Within DFT-PBEsol, Ag [Fm-3m] is found to have a volume of the unit cell (4 atoms) of 66.59 Å³.
Within DFT (r2SCAN), BeBC3N3 [R3m] is found to have a unit cell volume (hexagonal axes, 24 atoms) of 419.5 Å³.
YSi3 [I4/mmm] was studied in HISS, where its unit cell volume (Z = 8) equals 555.7 Å³ and its volume per atom equals 17.37 Å³.
Within DFT-PBEsol, scandium aluminate [Cm] is found to have a cell volume (20 atoms) of 208.1 Å³.
Within DFT (LDA), SeMoO6 [P4/mmm] is found to have a unit-cell volume (Z = 1) of 107.2 Å³.
Within DFT-PBEsol, Ti5Mo [P-1] is found to have a volume of the unit cell (6 atoms) of 97.46 Å³.
Ru3Ni2Al5 [P2/m] was studied in hybrid DFT (HSE06), where its cell volume equals 126.3 Å³ and its number of atoms in the cell equals 10.
BaZrN2 [I-42d] was studied in SevenNet-0+D3(BJ) (machine-learned potential), where its volume of the conventional unit cell (16 atoms) equals 316.2 Å³ and its volume per atom equals 19.76 Å³.
Within PET-OMAD-S+D3(BJ) (machine-learned potential), WSSe [R3m] is found to have a unit cell volume (hexagonal axes) of 158.0 Å³ and a number of formula units Z of 3.
manganese(III) oxychloride [Pmmn] was studied in DFT-PBE, where its unit cell volume equals 111.4 Å³ and its number of formula units Z equals 2.
Li5NbO5 [C2/m] was studied in DFT (r2SCAN), where its cell volume equals 212.6 Å³ and its number of atoms in the cell equals 22.
fluorite-type PtGa2 was studied in SevenNet-0 (machine-learned potential), where its cell volume equals 216.4 Å³, its number of formula units Z equals 4 and its volume per atom equals 18.03 Å³.
Within PET-OMat-S (machine-learned potential), BiFeB2O6 [R-3] (remark: not the ground state) is found to have a unit cell volume (hexagonal axes, 30 atoms) of 334.3 Å³.
CuAu-ordered GaInSb2 was studied in DFT-PBEsol, where its cell volume equals 126.2 Å³ and its number of formula units Z equals 1.
Within hybrid DFT (HSE06), La6Pt4NiAuIn6 [P-62m] is found to have a unit-cell volume of 429.9 Å³ and a number of atoms in the cell of 18.
Within rVV10, TiTaW2 [F-43m] is found to have a volume of the conventional unit cell (Z = 4) of 270.8 Å³.
Within SevenNet-l3i5 (machine-learned potential), RhNi3Si2 [Pmc21] is found to have a unit cell volume (12 atoms) of 142.1 Å³.
Within DFT (r2SCAN), ZnTiCl6 [Fm-3m] is found to have a cell volume (Z = 4) of 874.9 Å³.
Within DFT (r2SCAN), Na2Sc2TeS6 [C2/m] is found to have a unit cell volume (22 atoms) of 497.0 Å³.
AuIn3O6 [P-1] was studied in hybrid DFT (HSE06), where its cell volume V equals 122.8 Å³, its number of atoms in the cell equals 10 and its volume per atom equals 12.28 Å³.
SnMoS4 [P-6m2] was studied in PBE+D3(BJ), where its conventional cell volume (Z = 1) equals 116.4 Å³.
Within PBEsol+D3(BJ), wurtzite boron phosphide is found to have a volume of the conventional unit cell (Z = 2) of 45.22 Å³.
Mg2Ge3As2Te [P-4m2] was studied in r2SCAN+rVV10, where its volume of the unit cell (Z = 1) equals 207.7 Å³.
Bi4SSeTe4 [Cm] was studied in PBEsol+D3(BJ), where its unit cell volume (20 atoms) equals 593.3 Å³ and its volume per atom equals 29.66 Å³.
cubic rubidium lead bromide [Pm-3m] was studied in PBE+D3(BJ), where its unit cell volume equals 204.3 Å³ and its number of atoms in the cell equals 5.
Ta3NbV6Al2 [R3m] was studied in BEEF-vdW, where its cell volume (hexagonal axes) equals 551.2 Å³ and its number of formula units Z equals 3.
Within DFT-PBEsol, SbGeSi6 [R3] is found to have a unit-cell volume (hexagonal axes, Z = 3) of 473.1 Å³ and a volume per atom of 19.71 Å³.
MnGa3Nb11WO36 [P1] was studied in DFT (r2SCAN), where its cell volume V (Z = 1) equals 613.1 Å³.
Within MACE-MPA-0 (machine-learned potential), HoCo3B2 [P6/mmm] is found to have a unit cell volume (Z = 1) of 64.20 Å³.
Within DFT (r2SCAN), PbGeAs2 [I-42d] is found to have a unit-cell volume of 424.7 Å³, a number of formula units Z of 4 and a volume per atom of 26.55 Å³.
Pr2Os3B5 [C2] was studied in DFT (r2SCAN), where its conventional cell volume (Z = 2) equals 282.4 Å³ and its volume per atom equals 14.12 Å³.
Within vdW-DF-cx+U, CdAgBi [P6_3mc] is found to have a cell volume V of 150.1 Å³ and a number of atoms in the cell of 6.